Simulation summary

PET-MAD-S 1.6 (machine-learned potential) predicts that Sn₂Ca (R3̄m) has a volume of the unit cell (hexagonal axes, Z = 3) of 285.4 Å³.
r2SCAN predicts that Li₂GeS₃ (Cc) has a volume of the unit cell of 487.5 Å³, a number of atoms in the cell of 24 and a volume per atom of 20.31 Å³.
r2SCAN predicts that Hf₄Ba₇O₁₃ (I4/mmm) has a unit cell volume of 898.6 Å³ and a number of atoms in the cell of 48.
PET-OMAD-S (machine-learned potential) gives NbAg₂NaTe₄ (Fmm2) a unit-cell volume of 1069 Å³ and a number of formula units Z of 4.
PBEsol gives RuCoSi4 (R-3m) a volume of the unit cell (hexagonal axes) of 489.2 Å³ and a number of formula units Z of 6.
r2SCAN predicts that NdNiSi3 (Cmmm) has a cell volume V (Z = 4) of 343.0 Å³.
r2SCAN gives CaBa₃F₈ (I4/mmm) a cell volume of 433.9 Å³ and a number of formula units Z of 2.
PBEsol gives Ti4CuAg (P4/mmm) a cell volume V (6 atoms) of 94.29 Å³.
PET-MAD-S 1.6 (machine-learned potential) predicts that SnAg₂BeTe₄ (I4̄2m) has a unit-cell volume (Z = 2) of 487.2 Å³.
TM gives Sn₂GeSi (P6̄m2) a unit cell volume of 218.9 Å³ and a number of formula units Z of 2.
PBEsol predicts that GaCN₂ (P6₃/mmc) has a cell volume of 86.10 Å³ and a number of formula units Z of 2.
PET-OMat-S (machine-learned potential) gives Zn₃Sr₃Si₂Ge (R32) a unit cell volume (hexagonal axes) of 665.4 Å³ and a number of atoms in the cell of 27.
r2SCAN gives MoLaN₃ (P2₁/m) a unit-cell volume (Z = 2) of 168.6 Å³ and a volume per atom of 16.86 Å³.
PET-OMat-S (machine-learned potential) predicts that Sn₂Ag₃Ni₃ (Pm) has a unit cell volume of 128.8 Å³ and a number of atoms in the cell of 8.
rigid-ion Morse (force field) predicts that BaSrSnTiO6 (F-43m) has a unit cell volume (40 atoms) of 523.2 Å³ and a volume per atom of 13.08 Å³.
r2SCAN gives CaMgAgGa (F-43m) a cell volume V of 338.9 Å³ and a number of atoms in the cell of 16.